First-principles data

Zr5CN4 in R-3m, temperature: 1600 by PET-MAD, by classical dynamics => linear thermal expansivity α averaged over 300–1600 K in MD with a foundation potential 8.6 ppm/°C